Calculated properties

Task: estimate the PET-MAD-S 1.6 (machine-learned potential) result for Co₂GeNiSi [P3m1].
Answer: cell volume V (5 atoms) 60.37 Å³

Task: estimate the r2SCAN+U result for YCu8Mn7O16 [P-1].
Answer: cell volume V (32 atoms) 385.3 Å³

Task: estimate the PET-OMat-S (machine-learned potential) result for HfTiGe2Si2 [F222].
Answer: cell volume V 389.1 Å³ and number of atoms in the cell 24

Q: What does DFT (LDA) give for ordered Ta₀.₅Nb₀.₅C [C2/m]?
A: The cell volume V is 259.9 Å³ and the number of atoms in the cell is 24.

Q: What does DFT-PBE give for titanium monoaluminide [Pmm2]?
A: The cell volume V (6 atoms) is 99.20 Å³ and the volume per atom is 16.53 Å³.

Task: estimate the r2SCAN+rVV10 result for C22H14N8O14 [P-1].
Answer: cell volume V (58 atoms) 561.4 Å³

Task: estimate the rigid-ion Morse (force field) result for magnesium aluminum oxide [Imma].
Answer: cell volume V 255.3 Å³ and number of formula units Z 4

Q: What does DFT (r2SCAN) give for Ac₅Bi₂ClO₁₀ [C2/m]?
A: The cell volume V (Z = 2) is 704.2 Å³.

Q: What does r2SCAN+rVV10 give for the lead aluminum osmium oxide Pb₂AlOsO₆ [Fm-3m]?
A: The cell volume V (Z = 4) is 467.6 Å³.

Task: estimate the DFT (r2SCAN) result for the indium gallium aluminum antimonide In₂Ga₄AlSb₇ [Imm2].
Answer: cell volume V 858.9 Å³ and number of formula units Z 2

Q: What does MACE-MPA-0 (machine-learned potential) give for Sr2GaSbO6 [P4/mbm]?
A: The cell volume V (Z = 2) is 254.9 Å³.

Q: What does PET-OMAD-S (machine-learned potential) give for V2O5 [Cmmm]?
A: The cell volume V (Z = 2) is 157.8 Å³.

Task: estimate the DFT (r2SCAN) result for the sodium uranium hafnium nitride Na₄U₃HfN₈ [R-3m].
Answer: cell volume V (hexagonal axes) 690.2 Å³ and number of formula units Z 3

Q: What does DFT (r2SCAN) give for the La-Pd-Al compound LaPd₆Al [I4/mmm]?
A: The cell volume V is 529.9 Å³ and the number of atoms in the cell is 32.

Q: What does AM05 give for perovskite-type BInSc₃?
A: The cell volume V is 99.79 Å³, the number of formula units Z is 1 and the volume per atom is 19.96 Å³.

Task: estimate the rev-vdW-DF2 result for the nickel tin selenide NiSnSe₃ [C2/m].
Answer: cell volume V 500.7 Å³, number of formula units Z 4 and volume per atom 25.04 Å³

Q: What does DFT (r2SCAN) give for La₅SSb₄ [I4/m]?
A: The cell volume V (Z = 2) is 668.0 Å³.

Q: What does DFT (r2SCAN) give for AgK₄O₂RbTe [P4/mmm]?
A: The cell volume V (Z = 1) is 276.7 Å³.

Task: estimate the PET-OMAD-S (machine-learned potential) result for the hafnium vanadium nitride HfVN₂ [P-6m2].
Answer: cell volume V 39.34 Å³ and number of formula units Z 1

Task: estimate the CHGNet 0.3.0 (machine-learned potential) result for the rhodium telluride Rh₃Te₄ [C2/m].
Answer: cell volume V 316.4 Å³ and number of formula units Z 2

Task: estimate the DFT (r2SCAN) result for the Sr-Pd-Tl compound SrPdTl₂ [Cmcm].
Answer: cell volume V 413.3 Å³ and number of atoms in the cell 16

Task: estimate the DFT-PBEsol result for Al₅As₃P₂ [I-4m2].
Answer: cell volume V 438.1 Å³ and number of formula units Z 2

Q: What does SevenNet-0 (machine-learned potential) give for the zirconium niobium carbide Zr₂NbC [P-6m2]?
A: The cell volume V (Z = 2) is 141.5 Å³.

Task: estimate the r2SCAN+rVV10 result for LiSnP [P63mc].
Answer: cell volume V 142.4 Å³ and number of formula units Z 2